crystal & space group & system & method & result \\
\hline
monoclinic RuOsTe4 & P2/m, No. 10 & - & r²SCAN & electric field gradient (EFG) Vzz at ruthenium nuclei -3.76 ×10²¹ V/m²; EFG asymmetry parameter η at the Ru site 0.85; Ru NQCC (absolute value) 41.8 MHz; maximum ruthenium nuclear quadrupole resonance (NQR) frequency 11.3 MHz \\
cubic FeGe2 (iron digermanide) & Fm-3m, No. 225 & (110) face, terminated by half a layer of FeGe2, with FeGe2 beneath & r²SCAN & magnetization integrated within the sphere around each topmost Fe atom 2.53 μB \\
trigonal BaTa2O6 (barium metatantalate) & P-31m, No. 162 & T = 300 K & r²SCAN & frequency ω at which the normalized cumulative κL reaches 50% 56 cm⁻¹; frequency ω at which the normalized cumulative κL reaches 90% 222 cm⁻¹ \\
monoclinic Zr6C2ON3 & C2/m, No. 12 & - & r²SCAN & worst-axis resistivity scaling figure of merit ρ0 × λ 23.4 ×10⁻¹⁶ Ω m² \\
hexagonal YHf3 & P63/mmc, No. 194 & - & r²SCAN & interband contribution to ε2 at 0.5 eV 49; interband contribution to ε2 at 0.75 eV 40; interband contribution to ε2 at 1 eV 39; interband contribution to ε2 at 1.25 eV 31; interband contribution to ε2 at 1.5 eV 27; interband contribution to ε2 at 2 eV 24 \\
tetragonal Rh2PtCu & I-4m2, No. 119 & - & r²SCAN & mean atomic volume 13.6 A^3/atom \\
hexagonal PtInGa & P-62m, No. 189 & - & r²SCAN & Ga NQCC (absolute value) 10.9 MHz; maximum gallium nuclear quadrupole resonance (NQR) frequency 6.01 MHz \\
ScIn3S6 & P21/m & - & r²SCAN & distance to the convex hull 85 meV atom⁻¹; E_coh per atom 3.93 eV atom⁻¹; density 4.60 g cm⁻³ \\